Compound & Symmetry & Case & Theory & Remark & PL FWHM (300 K, electron capture, initial charge +1) [eV] \\
\hline
KPa(AsO4)2 & P-3m1, No. 164 & V_O defect, site 2d at 1/3 2/3 0.01 & r²SCAN with HSE06 band edges & further charges may be stable; The perfect crystal gains by a distortion that a defect or a carrier set off in another calculation, so it is probably unstable at 0 K, and these numbers are for the undistorted form; Its formation energy is below zero at every Fermi level, so either the crystal takes up this defect in bulk, or a competing phase that would limit it isn't listed & 0.79 \\